DFT-r2SCAN run on ZnMg2TeO6 (R3) finished: electronic permittivity = 3.60, ionic permittivity = 8.00, refractive index = 1.90, birefringence = 0.000, reflectance below the gap = 0.096, electronic polarisability = 11.8 Å³ per formula unit
DFT-r2SCAN run on YHfF7 (P21) finished: electronic permittivity = 2.19, ionic permittivity = 5.24, refractive index = 1.48, birefringence = 0.011, reflectance below the gap = 0.038, electronic polarisability = 9.39 Å³ per formula unit
r2SCAN and r2SCAN+rVV10 run on TlLuTe2 (R-3m) finished: electronic permittivity = 9.05, ionic permittivity = 11.5, refractive index = 3.01, birefringence = 0.120, reflectance below the gap = 0.251, electronic polarisability = 22.9 Å³ per formula unit
DFT-HSE06 run on CoC2N4H2 (Pnnm) finished: electronic permittivity = 3.27, refractive index = 1.81, birefringence = 0.356, reflectance below the gap = 0.083, electronic polarisability = 9.53 Å³ per formula unit
r2SCAN and r2SCAN+rVV10 run on CuAu-ordered CuAlSe2 (P-4m2) finished: electronic permittivity = 6.11, ionic permittivity = 2.45, refractive index = 2.47, birefringence = 0.268, reflectance below the gap = 0.180, electronic polarisability = 12.8 Å³ per formula unit [measured: CuAlSe2 (chalcopyrite, I-42d): electronic permittivity 6.3 (from refractive index squared), refractive index 2.6]
r2SCAN and r2SCAN+rVV10 run on Ga2ZnTe2Se2 (P1) finished: electronic permittivity = 8.04, ionic permittivity = 2.87, refractive index = 2.83, birefringence = 0.119, reflectance below the gap = 0.229, electronic polarisability = 31.5 Å³ per formula unit
DFT-HSE06 run on Ba2MgAsP (Cmc21) finished: electronic permittivity = 7.56, refractive index = 2.75, birefringence = 0.080, reflectance below the gap = 0.218, electronic polarisability = 25.5 Å³ per formula unit
DFT-HSE06 run on Ta2MnO6 (P4_2/mnm) finished: electronic permittivity = 4.80, refractive index = 2.19, birefringence = 0.044, reflectance below the gap = 0.139, electronic polarisability = 14.2 Å³ per formula unit [measured: Ta2MnO6 (manganotantalite, Pbcn): size of the birefringence 0.15 (single crystal, at 589 nm)]
DFT-HSE06 run on SrFePO4F2 (P2_1/c) finished: electronic permittivity = 2.97, refractive index = 1.72, birefringence = 0.112, reflectance below the gap = 0.071, electronic polarisability = 10.4 Å³ per formula unit
DFT-HSE06 run on Ga2MgTe4 (I-4) finished: electronic permittivity = 7.44, refractive index = 2.73, birefringence = 0.065, reflectance below the gap = 0.215, electronic polarisability = 36.4 Å³ per formula unit
r2SCAN+U and HSE06 run on Ni2Ag5F12 (C2/m) finished: electronic permittivity = 3.59, ionic permittivity = 5.05, refractive index = 1.90, birefringence = 0.333, reflectance below the gap = 0.096, electronic polarisability = 29.1 Å³ per formula unit
r2SCAN and PBEsol+U run on Mn2SnS4 (Cmmm) finished: electronic permittivity = 7.42, ionic permittivity = 10.3, refractive index = 2.72, birefringence = 0.209, reflectance below the gap = 0.214, electronic polarisability = 22.9 Å³ per formula unit
r2SCAN and r2SCAN+rVV10 run on HfTe5 (Cm) finished: electronic permittivity = 22.1, ionic permittivity = 58.1, refractive index = 4.71, birefringence = 2.796, reflectance below the gap = 0.422, electronic polarisability = 40.7 Å³ per formula unit
r2SCAN+U and HSE06 run on V2LuO6 (P-1) finished: electronic permittivity = 4.87, ionic permittivity = 12.6, refractive index = 2.21, birefringence = 0.217, reflectance below the gap = 0.142, electronic polarisability = 14.1 Å³ per formula unit
DFT-r2SCAN run on brownmillerite-type Al2Ca2O5 finished: electronic permittivity = 3.21, ionic permittivity = 8.36, refractive index = 1.79, birefringence = 0.011, reflectance below the gap = 0.080, electronic polarisability = 10.3 Å³ per formula unit
DFT-r2SCAN run on NdOBr (P4/nmm) finished: electronic permittivity = 4.07, ionic permittivity = 7.70, refractive index = 2.02, birefringence = 0.131, reflectance below the gap = 0.114, electronic polarisability = 7.96 Å³ per formula unit